DFT results

compound	symmetry	functional	unit cell volume (10 atoms) [Å³]	volume per atom [Å³]
Sc₂SbAsSe₄Te₂	Pm	LDA	246.5	24.65